{"formula": "AlGaAg6", "sg": "R-3", "xc": "DFT-r2SCAN", "L*": 89, "redness (a*)": 0.00, "CIELAB b*": 4, "C* (CIELAB color)": 4}
{"formula": "In4HgP4S", "sg": "R3m", "xc": "r2SCAN+rVV10", "highest lattice vibrational frequency [cm⁻¹]": 343, "highest zone-center longitudinal optical phonon frequency [cm⁻¹]": 342, "first moment of the normalized phonon density of states [cm⁻¹]": 195, "Debye temperature from the mean phonon frequency [K]": 374, "width of the widest forbidden frequency range between phonon bands [cm⁻¹]": 44, "E_ZPE [meV atom⁻¹]": 36.2}
{"formula": "Mn5B3", "sg": "I4/mcm", "xc": "DFT-r2SCAN", "L*": 80, "redness (a*)": 0.00, "CIELAB b*": 4, "C* (CIELAB color)": 4}
{"formula": "BiSnRb", "sg": "P63mc", "xc": "DFT-r2SCAN", "volume [Å³ per atom]": 41.2}
{"formula": "PrAlO3", "sg": "R-3c", "case": "at 300 K", "xc": "DFT-r2SCAN", "ω at 50% κph accumulation (100 nm grains) [cm⁻¹]": 233, "ω at 90% κph accumulation (100 nm grains) [cm⁻¹]": 498}
{"formula": "GaCuNiTi", "sg": "F-43m", "xc": "DFT-r2SCAN", "rigidity modulus [GPa]": 56.8, "elastic modulus [GPa]": 153, "Poisson's ratio (μ)": 0.35, "volumetric mass density [g/cm³]": 7.79, "K [GPa]": 169, "universal anisotropy index A^U": 3.9}
{"formula": "ScPd2Sb", "sg": "I4/mmm", "xc": "DFT-r2SCAN", "remark": "doubtful", "ħω_p (directional average) [eV]": 1.844, "ab-plane unscreened plasma frequency [eV]": 1.768}
{"formula": "a-Zn-Si-Ge-O (cation ratio Zn:Si:Ge = 57:30:13)", "xc": "r2SCAN+rVV10", "remark": "a learned potential made the glass; this method failed its lab check; its conductivities tend to be low", "κAF(300 K) [W/(m·K)]": 0.652, "thermal diffusivity at 300 K [mm²/s]": 0.280}
{"formula": "ZrTa2Nb6", "sg": "C2/m", "xc": "DFT-r2SCAN", "intensity reflection coefficient at 450 nm [%]": 52, "intensity reflection coefficient at 550 nm [%]": 50, "intensity reflection coefficient at 633 nm [%]": 57, "intensity reflection coefficient at 650 nm [%]": 59}
{"formula": "Y4GeTe4", "sg": "C2/m", "case": "Y-site vacancy, most favourable growth environment for this defect, position 4i, (x, y, z) = (0.41, 0, 0.09)", "xc": "r2SCAN+rVV10 with HSE06 band edges", "remark": "further charges may be stable", "energy of defect formation with the Fermi level at the gap centre [eV]": 3.07}
{"formula": "Ca3Mg2FeC6O18", "sg": "P-1", "xc": "r2SCAN+U", "volumetric mass density [g/cm³]": 3.01, "decomposition energy (negative if stable) [meV atom⁻¹]": 0}
{"formula": "ReMgBa2N4", "sg": "P21/m", "xc": "DFT-r2SCAN", "average second-order on-site IFC of Ba atoms [N/m]": 94, "average second-order on-site IFC of Mg atoms [N/m]": 140, "average second-order on-site IFC of Re atoms [N/m]": 731, "average second-order on-site IFC of N atoms [N/m]": 203}